Crystal  Space group  Functional  Result
ordered HgTe0.25Se0.75  P-43m  Stillinger-Weber (force field)  volume of the unit cell (8 atoms) 235.8 Å³
Au3In  Pmmn  HISS  volume of the unit cell (8 atoms) 146.0 Å³; volume per atom 18.26 Å³
Pb3Si2C  I-4m2  LDA  volume of the unit cell 299.8 Å³; number of formula units Z 2; volume per atom 24.98 Å³
Al3PSe3  C2221  r2SCAN  volume of the unit cell 661.1 Å³; number of formula units Z 4